Simulation summary

- AuAl: r²SCAN relative volume of formation 2.63 %, heat of formation (ΔH_form) -78.10 kJ/mol, decomposition energy (compound minus competing phases) -0.76 kJ/mol, E 90.200 GPa, bulk elastic modulus 113.1 GPa, polycrystalline shear modulus 33.0 GPa
- Nb2 O6 Ta1 W1 (space group R3, #146): PBEsol+DMFT electronic heat capacity coefficient 16.30 mJ/(mol K²)
- niobium gallium carbide (Nb2GaC) (space group R3m, #160): PBEsol+DMFT electronic heat capacity coefficient 4.508 mJ/(mol K²)
- magnesium sulfide (MgS) (space group R3m, #160): r²SCAN average linear thermal expansion coefficient at 300 K 5.570 ppm/K, Grüneisen γ(300 K) 0.635, isobaric heat capacity at 300 K 43.72 J/(mol K), entropy (298.15 K) 49.08 J/(mol K); vs lab value: MgS (Fm-3m): standard entropy = 12.03 cal/(mol K) (298 K); MgS (cubic, Fm-3m): linear thermal expansion coefficient = 14.6 10⁻⁶/K; MgS (niningerite, Fm-3m): heat capacity = 45.564 J/(mol K) (298 K)
- Ir1 Nb6 Pt1 (space group Pm3̄, #200): r²SCAN energy above hull (E_hull) 0.0 meV per atom, cohesive energy 6.90 eV per atom, density of states at the Fermi energy 0.88 per eV per atom, bare electronic specific heat coefficient γ 16.56 mJ/(mol K²), calculated density 11.42 g/cm3, formation energy with SOC -0.486 eV per atom
- Ti3IrGa5 (space group P-62m), on the lattice of Zr3IrGa5: PBEsol+DMFT electronic heat capacity coefficient 17.091 mJ/(mol K²)
- NiAs-type PtSn (space group P6₃/mmc, #194): PET-MAD, by thermodynamic integration melting temperature from a universal interatomic potential 1486 K, latent heat of fusion (universal MLIP) 58.0 kJ/mol, relative volume change upon melting from a universal machine-learning interatomic potential 4.0 %; vs lab value: melting point = 1268 °C, or 1541 K (congruent)
- Co3 Nb2 Ru3 (space group Pmmm, #47): r²SCAN energy above hull (E_hull) 89 meV per atom, cohesive energy 5.84 eV per atom, density of states at the Fermi energy 0.83 per eV per atom, bare electronic specific heat coefficient γ 15.60 mJ/(mol K²), calculated density 10.23 g/cm3
- Al1 Rh1 Ru1 Y2 (space group Imm2, #44): r²SCAN energy above hull (E_hull) 0.0 meV per atom, cohesive energy 5.45 eV per atom, density of states at the Fermi energy 0.51 per eV per atom, bare electronic specific heat coefficient γ 5.95 mJ/(mol K²), calculated density 6.78 g/cm3
- Al2 Co3 V1 (space group P4/mmm, #123), +1.2% uniaxial strain along [001]: PBEsol+DMFT electronic heat capacity coefficient 30.612 mJ/(mol K²)
- Cu2 Ti1 (space group Cmcm, #63): r²SCAN Cv(50 K) 15.9 J/(mol K), Cv(100 K) 43.8 J/(mol K), Cv(200 K) 64.2 J/(mol K), Cv(298 K) 69.6 J/(mol K), Cv(600 K) 73.5 J/(mol K), Cv(1000 K) 74.4 J/(mol K)
- Ca2 Ga7 Ni1 (space group P4̄m2, #115): r²SCAN energy above hull (E_hull) 59 meV per atom, cohesive energy 3.30 eV per atom, density of states at the Fermi energy 0.32 per eV per atom, bare electronic specific heat coefficient γ 7.6 mJ/(mol K²), calculated density 5.58 g/cm3
- pyrite-type zinc diselenide (ZnSe2), element: Zn: r2SCAN, harmonic r2SCAN first phonon gap ω_top/ω_bottom (no gap = 1) 1.48, ZPVE (r²SCAN) 24.9 meV per atom, vibrational contribution to the entropy at 298 K using the r²SCAN functional 117.0 J/(mol K), r2SCAN Zn-projected mean phonon frequency ⟨ω⟩ 103 cm^-1, zinc mean force constant ⟨F⟩ calculated with r2SCAN 47 N/m, one-dimensional root-mean-square displacement of zinc at 0 K from r2SCAN 0.0546 Å
- zinc-blende ZnSe: GGA-PBEsol average linear thermal expansion coefficient at 300 K 6.971 ppm/K, Grüneisen γ(300 K) 0.783, isobaric heat capacity at 300 K 47.50 J/(mol K), entropy (298.15 K) 72.46 J/(mol K); vs lab value: linear thermal expansion coefficient = 7.8 10⁻⁶/K (polycrystal, CVD), Grüneisen parameter = 0.75 (high-temperature value, thermal expansion), heat capacity = 49 J/(mol K) (polycrystal, CVD), standard entropy = 16.8 cal/(mol K) (298 K)
- Al3 C3 Gd1 (space group P6₃/mmc, #194): r²SCAN energy above hull (E_hull) 0.0 meV per atom, cohesive energy 5.76 eV per atom, density of states at the Fermi energy 0.02 per eV per atom, bare electronic specific heat coefficient γ 0.35 mJ/(mol K²), calculated density 5.13 g/cm3
- Ge1 Pt5 Sc1 (space group P4/mmm, #123): r²SCAN energy above hull (E_hull) 0.0 meV per atom, cohesive energy 6.06 eV per atom, density of states at the Fermi energy 0.30 per eV per atom, bare electronic specific heat coefficient γ 4.90 mJ/(mol K²), calculated density 16.09 g/cm3, formation energy with SOC -0.830 eV per atom